{"compound": "Se2 Si1", "space_group": "P6322", "method": "BLYP", "volume of the unit cell (Z = 4) [Å³]": 457.2}
{"compound": "C2 Si1 Zr1", "space_group": "R3m", "method": "DFT-PBEsol", "volume of the unit cell (hexagonal axes, Z = 3) [Å³]": 157.6}
{"compound": "In1 Li1 Te2", "space_group": "P3m1", "method": "DFT-PBE", "volume of the unit cell (4 atoms) [Å³]": 135.2}
{"compound": "MgZn3O4", "space_group": "R3m", "method": "DFT-PBEsol", "volume of the unit cell (hexagonal axes) [Å³]": 284.4, "number of formula units Z": 3}
{"compound": "face-centered cubic Pt", "method": "DFT-PBE", "volume of the unit cell [Å³]": 62.74, "number of atoms in the cell": 4}
{"compound": "F15 Ti3 V2", "space_group": "P2/m", "method": "r2SCAN+U", "volume of the unit cell [Å³]": 310.4, "number of formula units Z": 1}
{"compound": "Ca4 O9 Ta2", "space_group": "P63/m", "method": "r2SCAN+rVV10", "volume of the unit cell (30 atoms) [Å³]": 411.3}
{"compound": "S3 Sn2 Te1", "space_group": "P-3m1", "method": "rVV10", "volume of the unit cell [Å³]": 314.2, "number of formula units Z": 2}
{"compound": "Ag1 Cl6 Pu1 Tl1", "space_group": "P-31c", "method": "r2SCAN+rVV10", "volume of the unit cell [Å³]": 550.3, "number of atoms in the cell": 18, "volume per atom [Å³]": 30.57}
{"compound": "Ag1 Li1 P2 S6", "space_group": "C2", "method": "DFT-PBEsol", "volume of the unit cell (Z = 2) [Å³]": 404.1}
{"compound": "Mg1 O7 V3", "space_group": "Cm", "method": "r2SCAN+U", "volume of the unit cell [Å³]": 263.6, "number of atoms in the cell": 22}
{"compound": "Bi2 Li1 Na1", "space_group": "P4/mmm", "method": "DFT (r2SCAN)", "volume of the unit cell [Å³]": 105.0, "number of formula units Z": 1}
{"compound": "Al4 Pt1 Zn1", "space_group": "I422", "method": "PET-OMAD-S (machine-learned potential)", "volume of the unit cell (12 atoms) [Å³]": 190.3, "volume per atom [Å³]": 15.86}
{"compound": "As1 Ga4 N1 P2", "space_group": "Pmm2", "method": "DFT-PBEsol", "volume of the unit cell [Å³]": 145.3, "number of formula units Z": 1, "volume per atom [Å³]": 18.16}
{"compound": "Ge3 N8 Sn3", "space_group": "P-6", "method": "DFT-PBE", "volume of the unit cell [Å³]": 205.7, "number of formula units Z": 1}
{"compound": "Ag1 Cd1 Te3 Tl1", "space_group": "Cm", "method": "r2SCAN+rVV10", "volume of the unit cell (Z = 2) [Å³]": 415.3}
{"compound": "La3Pd2", "space_group": "I4/mmm", "method": "hybrid DFT (HSE06)", "remark": "doubtful: it relaxed to a cell whose proportions differ from the given one's by over 8%", "volume of the unit cell (Z = 2) [Å³]": 282.7}
{"compound": "CaCo2Ga3", "space_group": "Cmcm", "method": "DFT-PBE", "volume of the unit cell [Å³]": 396.7, "number of formula units Z": 4}
{"compound": "Al1 As1 Ga3 Sb3", "space_group": "R3m", "method": "DFT-PBEsol", "volume of the unit cell (hexagonal axes) [Å³]": 655.3, "number of formula units Z": 3, "volume per atom [Å³]": 27.30}
{"compound": "cubic Tl2SiF6", "space_group": "Fm-3m", "method": "hybrid DFT (HSE06)", "volume of the unit cell [Å³]": 646.2, "number of atoms in the cell": 36}
{"compound": "Ag1 Mo3", "space_group": "P2/m", "method": "EAM (force field)", "volume of the unit cell (4 atoms) [Å³]": 65.62}
{"compound": "Li1 Na2 Sb1", "space_group": "Fm-3m", "method": "DFT-PBEsol", "volume of the unit cell [Å³]": 385.1, "number of formula units Z": 4, "volume per atom [Å³]": 24.07}
{"compound": "H1 Rb1 Se1", "space_group": "P21/m", "method": "DFT (r2SCAN)", "volume of the unit cell [Å³]": 176.4, "number of atoms in the cell": 6}
{"compound": "Cl6 Co1 K2 Ni1", "space_group": "P21/c", "method": "r2SCAN+U+rVV10", "volume of the unit cell [Å³]": 444.0, "number of formula units Z": 2}